Calculated properties

| crystal | space group | case | method | average nearest-neighbor distance [Å] | z_max − z_min of the slab's atomic positions [Å] | shortest interatomic distance [Å] |
|---|---|---|---|---|---|---|
| KCO2 (010) | Pbam | 16.6 Å thick | PBE | 1.650 | 15.08 | 1.231 |